1. MgHgS2 (space group P3m1): DFT (PBEsol) unit-cell volume 95.98 Å³, number of atoms in the cell 4
2. ZnPbP14 (space group No. 62): DFT (r2SCAN) volume of the conventional unit cell 1371 Å³, number of formula units Z 4
3. Zr4SnN2S (space group No. 187): DFT (r2SCAN) volume of the conventional unit cell (Z = 1) 129.5 Å³
4. Ba3NiGaO6 (space group No. 167): PBE+U volume of the conventional unit cell (hexagonal axes) 994.6 Å³, number of formula units Z 6
5. LiCoPdO4 (space group No. 74): r2SCAN+U unit-cell volume (Z = 4) 279.4 Å³
6. Ga3SnCN3 (space group No. 6): DFT (r2SCAN) cell volume 100.7 Å³, number of atoms in the cell 8
7. Sr2AsCl (space group No. 166): DFT (PBEsol) unit cell volume (hexagonal axes) 361.1 Å³, number of atoms in the cell 12
8. PbRuO3 (space group No. 221): DFT (PBEsol) cell volume V (Z = 1) 60.63 Å³, volume per atom 12.13 Å³